DFT results

DFT-r2SCAN predicts that tetragonal BaPt₂ZnSn (space group #119) has a ρ × λ (worst axis) of 23.0 ×10⁻¹⁶ Ω m².

r2SCAN shifted to the HSE06 gap + spin-orbit coupling predicts that Rb4At3Br (space group Cmmm) has an absorption threshold for vertical transitions at α = 1 μm⁻¹ of 3.27 eV, a calculated optical absorption onset relative to Eg of 0.07 eV, an absorption threshold for vertical transitions at α = 10 μm⁻¹ of 4.70 eV, a direct optical absorption coefficient α at λ = 589 nm of 0.00 per μm and an ideal solar cell efficiency for a 0.5 μm thick absorber with direct absorption only of 2.4 %.

DFT-r2SCAN predicts that orthorhombic Ag₂InF₅ (space group #63) has a calculated electronic band gap of 1.57 eV.

DFT-r2SCAN gives triclinic ordered Ti₂Ta₀.₅Nb₀.₅ (space group #2) a D(EF) with spin-orbit interaction of 1.30 per eV per atom and a cohesive energy Ec including the spin-orbit interaction of 5.33 eV/atom.

DFT-PBEsol predicts that GaAl3PAs3 (space group Cm) (-1.5% biaxial strain in the (010) plane, other dimensions held) has a lowest optical-branch frequency at the BZ center (negative for an imaginary mode) of 63.43 cm^-1, an orientationally averaged electronic relative permittivity εr,∞ of 9.818 and a direction-averaged n(0) of 3.133.

DFT-r2SCAN predicts that orthorhombic La₂Ni₃Ga (space group #69) has a lightness in the CIE L*a*b* color space of 82, an a* (CIELAB colour) of 1, a b* of 4 and a CIELAB chroma of 4.

DFT-r2SCAN gives orthorhombic Nb₂IrCo₅ (space group #38) a density of states within about 0.2 eV of the Fermi energy of 0.785 states/eV per atom.

r2SCAN with HSE06 band edges gives O_Se in monoclinic FeSbSe (space group #14) (in the growth that favours it most) a defect formation energy with EF halfway between the VBM and CBM of 1.71 eV.

HSE06+D3 predicts that ScSbPo3 (space group R3m) has a mean atomic volume of 31.0 Å3/atom.

DFT-r2SCAN predicts that orthorhombic Ta₆NbMo₅ (space group #65) has an unscreened plasma frequency of 6.60 eV, a r.m.s. Fermi speed of 5.73 ×10⁵ m/s, a product of electrical resistivity ρ and carrier mean free path λ of 7.41 ×10⁻¹⁶ Ω m², a plasma frequency along the direction where it is lowest of 5.88 eV, a ħω_p (max) of 7.39 eV and a resistivity × MFP along the best axis of 6.21 ×10⁻¹⁶ Ω m².

r2SCAN+rVV10 with HSE06 band edges gives F_Se in rhombohedral ordered CdTe₀.₂₅Se₀.₇₅ (space group #160) (site 3a at 0 0 0.06, in the growth that favours it most) (remark: further charges may be stable) a formation energy (charge +1, Fermi level at VBM) of 0.62 eV and a formation energy (charge -1, Fermi level at VBM) of 2.38 eV.

DFT-r2SCAN gives MgAg2Sn (space group P4/mmm) an electric field gradient (EFG) Vzz at tin nuclei of -12.4 ×10²¹ V/m² and an asymmetry parameter η of the Sn EFG tensor of 0.00.

DFT-PBEsol gives monoclinic Ba₂RuO₂Se₂(010) surface (space group #12) (8.0 Å film) a calculated electronic band gap of 0.00 eV.

DFT-r2SCAN gives tetragonal LaFe₉Al₄ (space group #140) an Al 3p orbital occupancy per atom of 2.5 and an aluminum 3p band centre (filled states only, Fermi level at zero) of -3.33 eV.

DFT-HSE06 gives cubic Cs₂RhBr₆ (space group #225) a calculated electronic band gap of 0.88 eV.

DFT-HSE06 gives monoclinic Na₃CrH₆ (space group #12) (remark: doubtful) a reciprocal of the direction-averaged inverse hole effective mass of 1.490 m₀.

r2SCAN with HSE06 band edges predicts that Mg on Sc's site in KScO2 (space group R-3m) (remark: further charges may be stable) has a ZPL position for electron capture by a center of charge 0 of 4.31 eV, a reorganisation energy λ for electron capture by a centre of charge 0 of 1.18 eV, a ⟨ħω⟩ (e⁻ capture, initial q = 0) of 55 meV, a lower bound on the Huang–Rhys factor S for electron capture in charge state 0 of 21.5, a classical electron capture barrier for charge state 0 of 2.06 eV and an emission peak energy for radiative electron capture in charge state 0 of 3.13 eV.

DFT-r2SCAN predicts that hexagonal ScZnGe (space group #194) has a Drude plasma frequency of 2.5 eV, an rms Fermi velocity of 0.50 ×10⁶ m/s, an ω_log of 18 meV, a coupling-weighted RMS phonon energy of 21 meV, a λ⟨ω²⟩ of 72 meV² and a λ-weighted median phonon energy of 19 meV.

DFT-r2SCAN gives triclinic Cs₃As₄OCl₆F₇(010) surface (space group #1) a surface energy γ of 0.08 J/m2.

DFT-HSE06 gives tetragonal UGeMoO₆ (space group #102) a calculated lowest direct bandgap of 2.24 eV.

r2SCAN+D4 predicts that SrCu2O2 (space group I41/amd) (+1.6% uniaxial strain along [110]) has a lowest optical-branch frequency at the BZ center (negative for an imaginary mode) of 55.72 cm^-1 and a direction-averaged n(0) of 2.363.

DFT-r2SCAN gives a randomly substituted solid solution of Lu₂Ru₁.₂₅Sn₀.₇₅O₇ (space group #227) a mixing energy of 8.6 meV/atom, a solid-solution interaction parameter W of 0.202 eV per shared site, a mass density of 8.62 g/cm³ and a volume in excess of the Vegard's law prediction of 0.0 %.

DFT-r2SCAN predicts that tetragonal BaEuCu₂S₂F₂ (space group #99) has a mean net atomic charge of Ba from Bader analysis of 1.56 e, a mean net atomic charge of Eu from Bader analysis of 1.60 e, a mean net atomic charge of Cu from Bader analysis of 0.42 e, a mean net atomic charge of S from Bader analysis of -1.16 e and a mean net atomic charge of F from Bader analysis of -0.84 e.

DFT-r2SCAN predicts that orthorhombic Ca₃BCNCl₂ (space group #62) has a closest B–N contact distance of 1.35 Å, a closest B–C contact distance of 1.44 Å, a closest Ca–N contact distance of 2.37 Å, a closest Ca–C contact distance of 2.54 Å and a closest Ca–Cl contact distance of 2.80 Å.